[r2SCAN meta-GGA] tetragonal NdCuAl3 in I4mm, tetragonal: absorption of a small sphere in water (400 to 700 nm) = 12 μm²/μm³, absorption of a small sphere in water (700 to 1350 nm) = 4.6 μm²/μm³
[SevenNet-l3i5 (machine-learned potential)] tetragonal LaPdMnGe2 in I-4m2, tetragonal: lowest optical phonon at the zone centre (negative if imaginary) = 69.95 cm⁻¹
[r2SCAN meta-GGA] rhombohedral ordered Hf0.25Zr0.75Sb in R3, rhombohedral: wavelength (dip in reflectance) = 410 nm, reflectance (dip in reflectance) = 42 %
[r²SCAN+rVV10] hexagonal carbon (0001)/monoclinic hafnium oxide (10-1) interface: shortest distance across = 2.72 Å, interface dipole = -0.54 eV